Computed values

Task: estimate the r2SCAN result for YMgPd4Al2 in R-3m.
Answer: Drude plasma energy ħΩ_p 5.58 eV, Fermi velocity v_F (rms) 6.92 ×10⁵ m/s, resistivity–mean free path product (ρλ) 11.8 ×10⁻¹⁶ Ω m², smallest principal plasma frequency 4.82 eV, maximum plasma energy ħω_p 5.93 eV and resistivity scaling figure of merit ρλ for the best axis 10.7 ×10⁻¹⁶ Ω m²

Q: What does r2SCAN give for Li3Sn2 in P21/m?
A: The Drude plasma energy ħΩ_p is 4.73 eV, the Fermi velocity v_F (rms) is 10.1 ×10⁵ m/s, the resistivity–mean free path product (ρλ) is 23.2 ×10⁻¹⁶ Ω m², the smallest principal plasma frequency is 2.08 eV, the maximum plasma energy ħω_p is 6.21 eV and the resistivity scaling figure of merit ρλ for the best axis is 13.7 ×10⁻¹⁶ Ω m².

Q: What does r2SCAN give for Sr2CaAg6 in P6/mmm?
A: The Drude plasma energy ħΩ_p is 5.19 eV, the Fermi velocity v_F (rms) is 8.68 ×10⁵ m/s, the resistivity–mean free path product (ρλ) is 16.4 ×10⁻¹⁶ Ω m², the smallest principal plasma frequency is 4.22 eV, the maximum plasma energy ħω_p is 5.61 eV and the resistivity scaling figure of merit ρλ for the best axis is 14.3 ×10⁻¹⁶ Ω m².

Task: estimate the r2SCAN result for Ti2Rh3 in I4/mmm.
Answer: Drude plasma energy ħΩ_p 3.79 eV, Fermi velocity v_F (rms) 3.21 ×10⁵ m/s, resistivity–mean free path product (ρλ) 12.4 ×10⁻¹⁶ Ω m², smallest principal plasma frequency 3.76 eV, maximum plasma energy ħω_p 3.80 eV and resistivity scaling figure of merit ρλ for the best axis 12.1 ×10⁻¹⁶ Ω m²

Task: estimate the r2SCAN result for Ba3Pt3Sn in Cmcm.
Answer: Drude plasma energy ħΩ_p 2.77 eV, Fermi velocity v_F (rms) 3.60 ×10⁵ m/s, resistivity–mean free path product (ρλ) 26.0 ×10⁻¹⁶ Ω m², smallest principal plasma frequency 1.23 eV, maximum plasma energy ħω_p 3.44 eV and resistivity scaling figure of merit ρλ for the best axis 18.1 ×10⁻¹⁶ Ω m²

Q: What does r2SCAN give for AgAu5Zn8 in I-4?
A: The Drude plasma energy ħΩ_p is 5.55 eV, the Fermi velocity v_F (rms) is 8.35 ×10⁵ m/s, the resistivity–mean free path product (ρλ) is 14.5 ×10⁻¹⁶ Ω m², the smallest principal plasma frequency is 5.16 eV, the maximum plasma energy ħω_p is 6.25 eV and the resistivity scaling figure of merit ρλ for the best axis is 11.5 ×10⁻¹⁶ Ω m².

Q: What does r2SCAN give for CaCu9Ag2 in R-3m?
A: The Drude plasma energy ħΩ_p is 5.35 eV, the Fermi velocity v_F (rms) is 6.91 ×10⁵ m/s, the resistivity–mean free path product (ρλ) is 12.7 ×10⁻¹⁶ Ω m², the smallest principal plasma frequency is 5.07 eV, the maximum plasma energy ħω_p is 5.85 eV and the resistivity scaling figure of merit ρλ for the best axis is 10.9 ×10⁻¹⁶ Ω m².

Task: estimate the r2SCAN result for V12CuGe3 in Pmmm.
Answer: Drude plasma energy ħΩ_p 1.87 eV, Fermi velocity v_F (rms) 1.30 ×10⁵ m/s, resistivity–mean free path product (ρλ) 19.9 ×10⁻¹⁶ Ω m², smallest principal plasma frequency 1.77 eV, maximum plasma energy ħω_p 1.98 eV and resistivity scaling figure of merit ρλ for the best axis 18.5 ×10⁻¹⁶ Ω m²

Task: estimate the r2SCAN result for EuZn5 in P6/mmm.
Answer: Drude plasma energy ħΩ_p 4.51 eV, Fermi velocity v_F (rms) 5.65 ×10⁵ m/s, resistivity–mean free path product (ρλ) 14.9 ×10⁻¹⁶ Ω m², smallest principal plasma frequency 4.18 eV, maximum plasma energy ħω_p 4.67 eV and resistivity scaling figure of merit ρλ for the best axis 14.2 ×10⁻¹⁶ Ω m²

Q: What does r²SCAN+rVV10 give for Ba2ScSnTe5 in Cmc21?
A: The Drude plasma energy ħΩ_p is 2.08 eV, the Fermi velocity v_F (rms) is 4.37 ×10⁵ m/s, the resistivity–mean free path product (ρλ) is 57.0 ×10⁻¹⁶ Ω m², the smallest principal plasma frequency is 0.19 eV, the maximum plasma energy ħω_p is 3.02 eV and the resistivity scaling figure of merit ρλ for the best axis is 30.1 ×10⁻¹⁶ Ω m².

Q: What does r²SCAN+rVV10 give for RbCe2S6 in Immm?
A: The Drude plasma energy ħΩ_p is 0.64 eV, the Fermi velocity v_F (rms) is 0.90 ×10⁵ m/s, the resistivity–mean free path product (ρλ) is 112 ×10⁻¹⁶ Ω m², the smallest principal plasma frequency is 0.05 eV, the maximum plasma energy ħω_p is 1.11 eV and the resistivity scaling figure of merit ρλ for the best axis is 37.4 ×10⁻¹⁶ Ω m².

Task: estimate the r2SCAN result for Mg3NiAg2In3 in P-62m.
Answer: Drude plasma energy ħΩ_p 5.48 eV, Fermi velocity v_F (rms) 8.06 ×10⁵ m/s, resistivity–mean free path product (ρλ) 14.3 ×10⁻¹⁶ Ω m², smallest principal plasma frequency 5.22 eV, maximum plasma energy ħω_p 5.61 eV and resistivity scaling figure of merit ρλ for the best axis 14.1 ×10⁻¹⁶ Ω m²

Task: estimate the r2SCAN result for Ni3Bi2Se2 in R-3m.
Answer: Drude plasma energy ħΩ_p 4.62 eV, Fermi velocity v_F (rms) 6.02 ×10⁵ m/s, resistivity–mean free path product (ρλ) 14.5 ×10⁻¹⁶ Ω m², smallest principal plasma frequency 4.55 eV, maximum plasma energy ħω_p 4.65 eV and resistivity scaling figure of merit ρλ for the best axis 14.1 ×10⁻¹⁶ Ω m²

Task: estimate the r2SCAN result for Ba3Ag2Ge2 in C2/m.
Answer: Drude plasma energy ħΩ_p 2.33 eV, Fermi velocity v_F (rms) 3.16 ×10⁵ m/s, resistivity–mean free path product (ρλ) 31.4 ×10⁻¹⁶ Ω m², smallest principal plasma frequency 1.15 eV, maximum plasma energy ħω_p 2.96 eV and resistivity scaling figure of merit ρλ for the best axis 21.2 ×10⁻¹⁶ Ω m²

Task: estimate the r2SCAN result for Ag3SnSb in P21/m.
Answer: Drude plasma energy ħΩ_p 5.44 eV, Fermi velocity v_F (rms) 8.36 ×10⁵ m/s, resistivity–mean free path product (ρλ) 14.7 ×10⁻¹⁶ Ω m², smallest principal plasma frequency 4.89 eV, maximum plasma energy ħω_p 5.98 eV and resistivity scaling figure of merit ρλ for the best axis 12.3 ×10⁻¹⁶ Ω m²

Q: What does r2SCAN give for Y2MgPd2 in P4/mbm?
A: The Drude plasma energy ħΩ_p is 3.86 eV, the Fermi velocity v_F (rms) is 4.26 ×10⁵ m/s, the resistivity–mean free path product (ρλ) is 15.7 ×10⁻¹⁶ Ω m², the smallest principal plasma frequency is 3.24 eV, the maximum plasma energy ħω_p is 4.14 eV and the resistivity scaling figure of merit ρλ for the best axis is 15.0 ×10⁻¹⁶ Ω m².